Ti2Au2C(0001) surface in P-3m1, slab: large by BEEF-vdW, on RPBE's structures -> adsorption energy ΔE_F calculated with the BEEF-vdW functional 0.23 eV